Simulation summary

C14 Cr$_{2}$Ti
functional: PBE+D3
volume of the unit cell: 156.2 Å³
number of atoms in the cell: 12
volume per atom: 13.02 Å³

F$_{24}$Mg$_{23}$N$_{7}$NaO (P4mm)
functional: r2SCAN+rVV10
volume of the unit cell (Z = 1): 593.0 Å³

Al$_{2}$O$_{6}$SrZr (P4/mmm)
functional: PBE
volume of the unit cell (Z = 1): 102.6 Å³

AlGa$_{3}$N$_{4}$ (I$\bar{4}$2m)
functional: PBEsol
volume of the unit cell: 178.2 Å³
number of formula units Z: 2

AcO$_{6}$ScTe (P312)
functional: PBEsol
volume of the unit cell: 131.3 Å³
number of atoms in the cell: 9

KHI2 (I4/mcm)
functional: AM05
volume of the unit cell: 583.4 Å³
number of atoms in the cell: 16

MnBO3 (R-3c)
functional: PBE
volume of the unit cell (hexagonal axes, Z = 6): 276.1 Å³

AlAsCdGe$_{3}$SSi$_{3}$ (R3m)
functional: r2SCAN
volume of the unit cell (hexagonal axes): 669.6 Å³
number of formula units Z: 3

chalcopyrite copper gallium disulfide
functional: PET-OMat-S (machine-learned potential)
volume of the unit cell (16 atoms): 305.8 Å³
volume per atom: 19.11 Å³

Cu$_{3}$S$_{4}$Zn (P$\bar{4}$3m)
functional: LDA
volume of the unit cell (Z = 1): 135.4 Å³

RbSO2F (P21/m)
functional: PBEsol
volume of the unit cell: 191.0 Å³
number of formula units Z: 2
volume per atom: 19.10 Å³

AsPdTe$_{4}$ (P2/m)
functional: r2SCAN+rVV10
volume of the unit cell (Z = 1): 161.3 Å³

C$_{4}$Hf$_{3}$W (R$\bar{3}$m)
functional: r2SCAN
volume of the unit cell (hexagonal axes): 566.4 Å³
number of atoms in the cell: 48

HgO (F-43m)
functional: r2SCAN+rVV10
volume of the unit cell: 140.0 Å³
number of formula units Z: 4

aluminum antimonide
functional: SevenNet-0 (machine-learned potential)
volume of the unit cell (Z = 4): 241.9 Å³

Pd$_{2}$PtYb (P4/mmm)
functional: PBEsol
volume of the unit cell: 65.85 Å³
number of atoms in the cell: 4
volume per atom: 16.46 Å³